First-principles data

DFT (r2SCAN) run on Y2Ru4Ge3P [P4mm, #99] finished: volume of the unit cell = 170.8 Å³, number of atoms in the cell = 10
DFT (LDA) run on Sn2Si2CGe3 [Pmm2] finished: volume of the unit cell (8 atoms) = 163.1 Å³
DFT (r2SCAN) run on W18C19 [P-6, #174] finished: volume of the unit cell = 395.9 Å³, number of atoms in the cell = 37, volume per atom = 10.70 Å³
AM05 run on Ti2Ni4CdGa [P4/mmm] finished: volume of the unit cell = 104.1 Å³, number of formula units Z = 1
DFT (LDA) run on Ti2N [P-3m1, #164] finished: volume of the unit cell (Z = 1) = 35.29 Å³, volume per atom = 11.76 Å³
r2SCAN+rVV10 run on zinc blende ZnS finished: volume of the unit cell = 154.8 Å³, number of formula units Z = 4
PET-OMat-S (machine-learned potential) run on Zr4RuRh [P4/mmm] finished: volume of the unit cell = 115.7 Å³, number of atoms in the cell = 6, volume per atom = 19.28 Å³
WC run on RbBC [P6_3/mmc, #194] finished: volume of the unit cell (Z = 2) = 75.10 Å³, volume per atom = 12.52 Å³
r2SCAN+U run on Sc3VO6 [R-3, #148] finished: volume of the unit cell (hexagonal axes) = 690.6 Å³, number of atoms in the cell = 60, volume per atom = 11.51 Å³
PET-MAD-S 1.6 (machine-learned potential) run on Rb3OI [Pm-3m, #221] finished: volume of the unit cell = 173.0 Å³, number of formula units Z = 1
DFT (PBEsol) run on BiCu3O2(SeO3)2Cl [Pmmn, #59] finished: volume of the unit cell = 440.7 Å³, number of atoms in the cell = 30
MACE-MPA-0 (machine-learned potential) run on Sr3TaN3 [Cmcm, #63] finished: volume of the unit cell = 554.2 Å³, number of formula units Z = 4
DFT (r2SCAN) run on A-site-ordered spinel CuInCr4S8 finished: volume of the unit cell = 1022 Å³, number of formula units Z = 4
DFT (r2SCAN) run on Ni5Cd4Ga [P4/m] finished: volume of the unit cell (10 atoms) = 141.4 Å³
DFT (r2SCAN) run on Sc2SbS [R-3m] finished: volume of the unit cell (hexagonal axes, 12 atoms) = 255.6 Å³
r2SCAN+rVV10 run on FeC6Ge2N6 [P-3, #147] (remark: doubtful: the cell's symmetry or starting geometry may have kept it from a lower structure) finished: volume of the unit cell = 234.0 Å³, number of formula units Z = 1